Simulation summary

At the DFT (PBEsol) level, Rb5Al4Si4 (space group Cmmm) shows a unit cell volume of 1030 Å³ and a number of formula units Z of 2.

At the BEEF-vdW level, Cr7Ge (space group Pm-3, No. 200) shows a conventional cell volume of 95.35 Å³, a number of formula units Z of 1 and a volume per atom of 11.92 Å³.

At the r2SCAN meta-GGA level, Pt2Pb3 (space group P63/mmc) shows a conventional cell volume (Z = 2) of 242.6 Å³.

At the GFN1-xTB (tight binding) level, ordered W0.75Mo0.25Se2 (space group P-6m2, No. 187) (remark: doubtful: it relaxed to a cell whose proportions differ from the given one's by over 8%) shows a unit cell volume of 228.5 Å³ and a number of atoms in the cell of 12.

According to SevenNet-0 (machine-learned potential), quaternary Heusler VFeCoSi has a unit cell volume (Z = 4) of 181.4 Å³.

At the SCAN+rVV10 level, C14H10N2 (space group P2_1/c, No. 14) shows a cell volume (52 atoms) of 454.7 Å³.

According to PET-OMAD-S (machine-learned potential), Ga3AlSb4 (space group Amm2) has a volume of the unit cell (16 atoms) of 458.8 Å³.

At the r²SCAN+rVV10 level, RhPb2 (space group I4/mmm) shows a volume of the unit cell (6 atoms) of 139.8 Å³.

According to r²SCAN+D3(BJ), C10H18Br2N4Te2Sn (space group P-1, No. 2) has a unit cell volume (37 atoms) of 443.9 Å³.

At the r2SCAN meta-GGA level, Ru3RhCo3 (space group R3m) (remark: doubtful) shows a volume of the unit cell (hexagonal axes, Z = 3) of 266.8 Å³.

According to r²SCAN+rVV10, Cs4Sn3Br12 (space group R3m, No. 160) has a unit cell volume (hexagonal axes, 57 atoms) of 2098 Å³.

According to DFT-LDA, C (space group R-3m) has a unit cell volume (hexagonal axes, 12 atoms) of 105.1 Å³.

According to r2SCAN meta-GGA, CsK2AsO4 (space group I-42m, No. 121) has a volume of the conventional unit cell (Z = 2) of 322.1 Å³.

According to MACE-MPA-0 (machine-learned potential), Pt2Ni (space group Cmcm) has a unit cell volume (Z = 4) of 171.4 Å³.

According to r2SCAN meta-GGA, LaPd10Pt2 (space group Fmmm, No. 69) has a volume of the conventional unit cell of 867.4 Å³, a number of atoms in the cell of 52 and a volume per atom of 16.68 Å³.

At the HISS level, TiPtAu (space group P4/nmm, No. 129) shows a unit cell volume (Z = 2) of 95.59 Å³.

At the DFT-LDA level, gamma titanium aluminide shows a unit-cell volume of 30.41 Å³ and a number of formula units Z of 1.

At the r2SCAN meta-GGA level, LuSc3Mo4C8 (space group R-3m, No. 166) shows a volume of the unit cell (hexagonal axes) of 541.9 Å³ and a number of atoms in the cell of 48.

According to r2SCAN meta-GGA, CaAgGaTe3 (space group Cm, No. 8) has a conventional cell volume (12 atoms) of 419.4 Å³.

At the DFT (PBEsol) level, GaAlAsSb (space group R3m, No. 160) shows a conventional cell volume (hexagonal axes) of 307.9 Å³ and a number of formula units Z of 3.

At the DFT (PBEsol) level, tantalum arsenide (TaAs) (space group P-6m2, No. 187) shows a volume of the unit cell (Z = 1) of 34.00 Å³.

At the HSE06 hybrid DFT level, ZnGaAlGeN4 (space group I-4) shows a unit cell volume (16 atoms) of 177.6 Å³.

According to optB86b-vdW, MgIn2GeN4 (space group Pmn2_1, No. 31) has a volume of the conventional unit cell (Z = 2) of 220.0 Å³.

According to r2SCAN meta-GGA, AuCuIn2 (space group P-3m1) has a unit-cell volume of 81.67 Å³ and a number of formula units Z of 1.